Simulation summary

We ran r2SCAN + SOC on cubic Cs₂ThBr₆ (space group Fm-3m, cubic) and found that its valence spin splitting is 0.00 meV, its valence spin splitting coefficient α is 0.00 eV Å, its conduction spin splitting is 0.00 meV and its conduction spin splitting coefficient α is 0.00 eV Å.

We ran DFT-r2SCAN on tetragonal NaK₂Br₃ (space group I4/mmm, tetragonal) (in the NaK₂Cl₃ lattice) and found that its calculated smallest direct gap is 5.327 eV.

We ran DFT-r2SCAN on orthorhombic Ba₂Au₃In (space group Fmmm, orthorhombic) and found that its field gradient Vzz (In) is 14.6 ×10²¹ V/m², its field gradient's asymmetry (In) is 0.33, its quadrupole coupling size (In) is 273 MHz and its highest NQR line (In) is 45.2 MHz.

We ran DD-r2SCANH on rhombohedral RbKBaSrCl₆ (space group R3, rhombohedral) and found that its calculated band gap is 8.83 eV.

When La2IrGa3 (space group Fmmm) is calculated with DFT-r2SCAN, the nearest neighbours (Ir–Ga) is 2.51 Å, the nearest neighbours (La–Ir) is 3.13 Å and the nearest neighbours (La–Ga) is 3.21 Å.

When monoclinic KTl₂InF₆ (space group P2₁/c, monoclinic) is calculated with DFT-r2SCAN, the mean Bader basin volume (K) is 18.8 Å³, the mean Bader basin volume (Tl) is 30.4 Å³, the mean Bader basin volume (In) is 11.1 Å³ and the mean Bader basin volume (F) is 16.1 Å³.

When orthorhombic FeRu₃Ga₁₂ (space group Amm2, orthorhombic) is calculated with HISS, the volume is 16.7 Å³/atom.

When CaIn2GeO6 (space group R-3) is calculated with DFT-PBEsol, the static dielectric constant is 10.8.

We ran DFT-r2SCAN on tetragonal CuInSiTe₄ (space group I-4, tetragonal) and found that its lattice thermal conductivity along a at 300 K by the Boltzmann equation in r2SCAN is 3.60 W/(m K), its lattice thermal conductivity along b at 300 K by the Boltzmann equation in r2SCAN is 3.60 W/(m K), its lattice thermal conductivity along c at 300 K by the Boltzmann equation in r2SCAN is 5.32 W/(m K), its free path beyond which half of the heat is carried at 300 K by the Boltzmann equation in r2SCAN is 95.1 nm, its mean lattice thermal conductivity with one isotope of each element at 300 K by the Boltzmann equation in r2SCAN is 4.23 W/(m K) and its share of the heat-carrying phonons' scattering that is by four-phonon collisions at 300 K by the Boltzmann equation in r2SCAN is 11.5 %.

When B1 yttrium(III) nitride is calculated with DFT-PBEsol, the bulk modulus is 171 GPa.

When Ge substituting for Si in Mn2Ni3Si (space group P63/mmc) (1 in 6) is calculated with DFT-HSE06, the substitution energy is 0.56 eV.

We ran PET-OMat-S (machine-learned potential) on YTiNbIr2 (space group I-4m2) and found that its formation energy is -0.71 eV/atom.

When tetragonal SiB₄O₈ (space group I-4, tetragonal) is calculated with DD-r2SCANH, the calculated band gap is 10.19 eV.

We ran DFT-r2SCAN on orthorhombic Sc₄P₃Se (space group Cmmm, orthorhombic) and found that its interband ε2 (3 eV) is 11 and its interband ε2 (5 eV) is 9.4.

When Rb2NbI4Cl2 (space group C2/m) is calculated with r2SCAN+rVV10, the nearest neighbours (Nb–Cl) is 2.36 Å, the nearest neighbours (Nb–I) is 2.84 Å and the nearest neighbours (Rb–Cl) is 3.52 Å.

We ran DFT-HSE06 on NaV2Br6 (space group C2/m) and found that its sizes of the largest moments within atomic spheres (V) is 2.52 μB.